Calculated properties

Formula; Space group; Method; Density [g/cm³]; Energy above competing phases [meV/atom]; Cohesive energy [eV/atom]
B2Li2O6Si; No. 43; DFT (r2SCAN); 2.81; 33; 6.05